Computed values

Gd2MnFe2 [Immm] | PBEsol+DMFT | electronic specific heat coefficient 23.780 mJ/(mol K²)
W3VCN [Imm2], (010) plane strained biaxially by +3%, remaining dimensions unchanged | PBEsol+DMFT | electronic specific heat coefficient 6.300 mJ/(mol K²)
MgNi2Ga [P4/mmm], keeping the MgPt2Ga lattice | PBEsol+DMFT | electronic specific heat coefficient 8.116 mJ/(mol K²)
VMoMnGe [F-43m] | PBEsol+DMFT (remark: not the ground state) | electronic specific heat coefficient 17.160 mJ/(mol K²)
ZrTiPd [P4/nmm] | PBEsol+DMFT | electronic specific heat coefficient 7.689 mJ/(mol K²)
W5Nb [P4/mmm] | PBEsol+DMFT | electronic specific heat coefficient 6.030 mJ/(mol K²)
ordered Zr0.5Ti2.5O4 [Cmmm] | PBEsol+DMFT | electronic specific heat coefficient 6.706 mJ/(mol K²)
Fe5Ir4 [I4/mmm] | PBEsol+DMFT | electronic specific heat coefficient 126.36 mJ/(mol K²)
PbCoS2 [P4/nmm] | PBEsol+DMFT | electronic specific heat coefficient 24.372 mJ/(mol K²)
MnRu2Li [R-3m], external pressure of 6 GPa | PBEsol+DMFT | electronic specific heat coefficient 20.104 mJ/(mol K²)
Sn3Ni2 [P-3m1] | PBEsol+DMFT | electronic specific heat coefficient 6.610 mJ/(mol K²)
Ru2Ag3Cu3 [C2/m] | PBEsol+DMFT | electronic specific heat coefficient 21.656 mJ/(mol K²)
ScTiFe3Re [R3m] | PBEsol+DMFT (remark: not the ground state) | electronic specific heat coefficient 50.724 mJ/(mol K²)
SrCa2Ni9 [R-3m] | PBEsol+DMFT | electronic specific heat coefficient 76.73 mJ/(mol K²)
Ti4Nb4Ir(110) surface [I4/mmm], d_slab = 13.6 Å | PBEsol+DMFT | electronic specific heat coefficient 37.080 mJ/(mol K²)
SrRh4P3 [P4/mmm], shear strain of +2.4% between the [110] and [001] directions | PBEsol+DMFT | electronic specific heat coefficient 6.392 mJ/(mol K²)